{"formula": "PtPd8Te2", "sg": "C2/m, monoclinic", "xc": "DFT (r2SCAN)", "400–700 nm absorption cross section per volume of a sphere in water in the small-particle limit [μm²/μm³]": 16, "700–1350 nm absorption cross section per volume of a sphere in water in the small-particle limit [μm²/μm³]": 3.9}
{"formula": "C15 CaPd2", "sg": "Fd-3m", "xc": "DFT (r2SCAN)", "400–700 nm absorption cross section per volume of a sphere in water in the small-particle limit [μm²/μm³]": 22, "700–1350 nm absorption cross section per volume of a sphere in water in the small-particle limit [μm²/μm³]": 4.3}
{"formula": "InZn3Zr12", "sg": "P4/mmm, tetragonal", "xc": "DFT (r2SCAN)", "400–700 nm absorption cross section per volume of a sphere in water in the small-particle limit [μm²/μm³]": 16, "700–1350 nm absorption cross section per volume of a sphere in water in the small-particle limit [μm²/μm³]": 3.9}
{"formula": "Ni2Pd4As3", "sg": "Amm2", "xc": "DFT (r2SCAN)", "400–700 nm absorption cross section per volume of a sphere in water in the small-particle limit [μm²/μm³]": 17, "700–1350 nm absorption cross section per volume of a sphere in water in the small-particle limit [μm²/μm³]": 6.0}
{"formula": "YbF2", "sg": "P4_2/mnm, tetragonal", "xc": "DFT (r2SCAN)", "400–700 nm absorption cross section per volume of a sphere in water in the small-particle limit [μm²/μm³]": 9.2, "700–1350 nm absorption cross section per volume of a sphere in water in the small-particle limit [μm²/μm³]": 2.8}
{"formula": "TiTe2", "sg": "R-3m, rhombohedral", "xc": "r2SCAN+rVV10", "400–700 nm absorption cross section per volume of a sphere in water in the small-particle limit [μm²/μm³]": 13, "700–1350 nm absorption cross section per volume of a sphere in water in the small-particle limit [μm²/μm³]": 9.3}
{"formula": "IrNiCrW", "sg": "Pmmm, orthorhombic", "xc": "DFT (r2SCAN)", "400–700 nm absorption cross section per volume of a sphere in water in the small-particle limit [μm²/μm³]": 7.4, "700–1350 nm absorption cross section per volume of a sphere in water in the small-particle limit [μm²/μm³]": 2.9}
{"formula": "Al4ZnNi2La", "sg": "Immm, orthorhombic", "xc": "DFT (r2SCAN)", "400–700 nm absorption cross section per volume of a sphere in water in the small-particle limit [μm²/μm³]": 15, "700–1350 nm absorption cross section per volume of a sphere in water in the small-particle limit [μm²/μm³]": 6.1}
{"formula": "GaIrTiMg", "sg": "F-43m, cubic", "xc": "DFT (r2SCAN)", "400–700 nm absorption cross section per volume of a sphere in water in the small-particle limit [μm²/μm³]": 13, "700–1350 nm absorption cross section per volume of a sphere in water in the small-particle limit [μm²/μm³]": 2.5}
{"formula": "Zr3GeB", "sg": "Cmcm, orthorhombic", "xc": "DFT (r2SCAN)", "400–700 nm absorption cross section per volume of a sphere in water in the small-particle limit [μm²/μm³]": 15, "700–1350 nm absorption cross section per volume of a sphere in water in the small-particle limit [μm²/μm³]": 5.9}
{"formula": "Ta3RuRh2", "sg": "P4/mmm", "xc": "DFT (r2SCAN)", "400–700 nm absorption cross section per volume of a sphere in water in the small-particle limit [μm²/μm³]": 9.9, "700–1350 nm absorption cross section per volume of a sphere in water in the small-particle limit [μm²/μm³]": 5.9}
{"formula": "AlHf3N", "sg": "Cmcm, orthorhombic", "xc": "DFT (r2SCAN)", "400–700 nm absorption cross section per volume of a sphere in water in the small-particle limit [μm²/μm³]": 16, "700–1350 nm absorption cross section per volume of a sphere in water in the small-particle limit [μm²/μm³]": 6.6}
{"formula": "Zn4AuCu", "sg": "C2/m, monoclinic", "xc": "DFT (r2SCAN)", "400–700 nm absorption cross section per volume of a sphere in water in the small-particle limit [μm²/μm³]": 13, "700–1350 nm absorption cross section per volume of a sphere in water in the small-particle limit [μm²/μm³]": 2.4}
{"formula": "Au2Sc3La", "sg": "Pmc2_1, orthorhombic", "xc": "DFT (r2SCAN)", "400–700 nm absorption cross section per volume of a sphere in water in the small-particle limit [μm²/μm³]": 20, "700–1350 nm absorption cross section per volume of a sphere in water in the small-particle limit [μm²/μm³]": 5.4}
{"formula": "RhBaGe", "sg": "P4/nmm, tetragonal", "xc": "r2SCAN+rVV10", "400–700 nm absorption cross section per volume of a sphere in water in the small-particle limit [μm²/μm³]": 20, "700–1350 nm absorption cross section per volume of a sphere in water in the small-particle limit [μm²/μm³]": 6.7}
{"formula": "SnAlNb14", "sg": "P4/mmm, tetragonal", "xc": "DFT (r2SCAN)", "400–700 nm absorption cross section per volume of a sphere in water in the small-particle limit [μm²/μm³]": 13, "700–1350 nm absorption cross section per volume of a sphere in water in the small-particle limit [μm²/μm³]": 3.3}
{"formula": "Zn2PtPd", "sg": "P4/mmm, tetragonal", "xc": "DFT (r2SCAN)", "400–700 nm absorption cross section per volume of a sphere in water in the small-particle limit [μm²/μm³]": 23, "700–1350 nm absorption cross section per volume of a sphere in water in the small-particle limit [μm²/μm³]": 5.5}
{"formula": "Ni2BaAs4", "sg": "Fddd, orthorhombic", "xc": "DFT (r2SCAN)", "400–700 nm absorption cross section per volume of a sphere in water in the small-particle limit [μm²/μm³]": 18, "700–1350 nm absorption cross section per volume of a sphere in water in the small-particle limit [μm²/μm³]": 6.7}
{"formula": "InNb4C2Sb", "sg": "P-6m2, hexagonal", "xc": "DFT (r2SCAN)", "400–700 nm absorption cross section per volume of a sphere in water in the small-particle limit [μm²/μm³]": 12, "700–1350 nm absorption cross section per volume of a sphere in water in the small-particle limit [μm²/μm³]": 5.2}
{"formula": "Pt2MgAcLi", "sg": "I-4m2, tetragonal", "xc": "DFT (r2SCAN)", "400–700 nm absorption cross section per volume of a sphere in water in the small-particle limit [μm²/μm³]": 23, "700–1350 nm absorption cross section per volume of a sphere in water in the small-particle limit [μm²/μm³]": 6.5}
{"formula": "Ba3In9Sn2", "sg": "Immm", "xc": "DFT (r2SCAN)", "400–700 nm absorption cross section per volume of a sphere in water in the small-particle limit [μm²/μm³]": 14, "700–1350 nm absorption cross section per volume of a sphere in water in the small-particle limit [μm²/μm³]": 4.4}
{"formula": "Pd6SnBi2", "sg": "I4mm", "xc": "DFT (r2SCAN)", "400–700 nm absorption cross section per volume of a sphere in water in the small-particle limit [μm²/μm³]": 19, "700–1350 nm absorption cross section per volume of a sphere in water in the small-particle limit [μm²/μm³]": 3.5}
{"formula": "SrIn3Sn", "sg": "Cmcm", "xc": "DFT (r2SCAN)", "400–700 nm absorption cross section per volume of a sphere in water in the small-particle limit [μm²/μm³]": 11, "700–1350 nm absorption cross section per volume of a sphere in water in the small-particle limit [μm²/μm³]": 4.1}
{"formula": "Sn2NiMg2", "sg": "C2/m, monoclinic", "xc": "DFT (r2SCAN)", "400–700 nm absorption cross section per volume of a sphere in water in the small-particle limit [μm²/μm³]": 11, "700–1350 nm absorption cross section per volume of a sphere in water in the small-particle limit [μm²/μm³]": 5.2}
{"formula": "Rh4Mg3Sb", "sg": "R-3m, rhombohedral", "xc": "DFT (r2SCAN)", "400–700 nm absorption cross section per volume of a sphere in water in the small-particle limit [μm²/μm³]": 19, "700–1350 nm absorption cross section per volume of a sphere in water in the small-particle limit [μm²/μm³]": 5.2}
{"formula": "Cu4HfSc2Ge4", "sg": "Immm, orthorhombic", "xc": "DFT (r2SCAN)", "400–700 nm absorption cross section per volume of a sphere in water in the small-particle limit [μm²/μm³]": 11, "700–1350 nm absorption cross section per volume of a sphere in water in the small-particle limit [μm²/μm³]": 5.5}
{"formula": "InPtPd", "sg": "C2/m, monoclinic", "xc": "DFT (r2SCAN)", "400–700 nm absorption cross section per volume of a sphere in water in the small-particle limit [μm²/μm³]": 18, "700–1350 nm absorption cross section per volume of a sphere in water in the small-particle limit [μm²/μm³]": 5.1}
{"formula": "TaRuO4", "sg": "I4_1md, tetragonal", "xc": "DFT (r2SCAN)", "400–700 nm absorption cross section per volume of a sphere in water in the small-particle limit [μm²/μm³]": 5.9, "700–1350 nm absorption cross section per volume of a sphere in water in the small-particle limit [μm²/μm³]": 6.2}
{"formula": "Pt6Pd5Zr", "sg": "Immm, orthorhombic", "xc": "DFT (r2SCAN)", "400–700 nm absorption cross section per volume of a sphere in water in the small-particle limit [μm²/μm³]": 13, "700–1350 nm absorption cross section per volume of a sphere in water in the small-particle limit [μm²/μm³]": 3.1}
{"formula": "LuAg6O8Cl", "sg": "Fm-3m", "xc": "DFT (r2SCAN)", "400–700 nm absorption cross section per volume of a sphere in water in the small-particle limit [μm²/μm³]": 18, "700–1350 nm absorption cross section per volume of a sphere in water in the small-particle limit [μm²/μm³]": 12}
{"formula": "Lu3Ir3Ga8", "sg": "Immm", "xc": "DFT (r2SCAN)", "400–700 nm absorption cross section per volume of a sphere in water in the small-particle limit [μm²/μm³]": 12, "700–1350 nm absorption cross section per volume of a sphere in water in the small-particle limit [μm²/μm³]": 5.8}
{"formula": "RuReTa3", "sg": "P4/mmm, tetragonal", "xc": "DFT (r2SCAN)", "400–700 nm absorption cross section per volume of a sphere in water in the small-particle limit [μm²/μm³]": 9.4, "700–1350 nm absorption cross section per volume of a sphere in water in the small-particle limit [μm²/μm³]": 4.0}